Simulation summary

HoPt₅Si (P4/mmm, No. 123) | r2SCAN | shear modulus: 80 GPa | Young's modulus: 213 GPa
Ca₂Ti₂O₅Se₂ (C2/m, No. 12) | r2SCAN | shear modulus: 41.7 GPa | Young's modulus: 108 GPa | Poisson ratio: 0.30 | density: 3.89 g/cm³ | hydrostatic bulk modulus: 83.5 GPa | universal anisotropy index: 2.2
Fe3Al3Ge2 (P-1) | r2SCAN | shear modulus: 69 GPa | Young's modulus: 171 GPa
La2I5 (P21/m) | r²SCAN+rVV10 | shear modulus: 12.2 GPa | Young's modulus: 30.4 GPa | Poisson ratio: 0.24 | density: 5.41 g/cm³ | hydrostatic bulk modulus: 18.0 GPa | universal anisotropy index: 0.93
Ta₅W₃ (P4/mmm, No. 123) | r2SCAN | shear modulus: 65.2 GPa | Young's modulus: 179 GPa | Poisson ratio: 0.37 | density: 17.7 g/cm³ | hydrostatic bulk modulus: 239 GPa | universal anisotropy index: 0.27
pyrochlore lutetium pyrogermanate | r2SCAN | shear modulus: 131 GPa | Young's modulus: 329 GPa
Hf₂CrPd (P4/mmm, No. 123) | r2SCAN | shear modulus: 50.7 GPa | Young's modulus: 135 GPa | Poisson ratio: 0.33 | density: 12.3 g/cm³ | hydrostatic bulk modulus: 127 GPa | universal anisotropy index: 0.98
YFe₄Si₂ (Pnnm, No. 58) | r2SCAN | shear modulus: 75.9 GPa | Young's modulus: 192 GPa | Poisson ratio: 0.26 | density: 6.14 g/cm³ | hydrostatic bulk modulus: 134 GPa | universal anisotropy index: 0.74
Sr₃Ag₂Zn₄ (C2/m, No. 12) | r2SCAN | shear modulus: 13.4 GPa | Young's modulus: 36.2 GPa | Poisson ratio: 0.35 | density: 5.31 g/cm³ | hydrostatic bulk modulus: 37.1 GPa | universal anisotropy index: 0.41
CsMoO₂(NO₃)₃ (C2, No. 5) | r2SCAN | shear modulus: 5.7 GPa | Young's modulus: 14.8 GPa | Poisson ratio: 0.29 | density: 2.97 g/cm³ | hydrostatic bulk modulus: 11.2 GPa | universal anisotropy index: 0.64
Ba₂Ca₃Ag₂ (C2/m, No. 12) | r2SCAN | shear modulus: 8.2 GPa | Young's modulus: 21.4 GPa | Poisson ratio: 0.31 | density: 3.73 g/cm³ | hydrostatic bulk modulus: 18.8 GPa | universal anisotropy index: 0.93
Ta₅Mo₃ (P4/mmm, No. 123) | r2SCAN | shear modulus: 61.1 GPa | Young's modulus: 168 GPa | Poisson ratio: 0.38 | density: 14.6 g/cm³ | hydrostatic bulk modulus: 227 GPa | universal anisotropy index: 0.84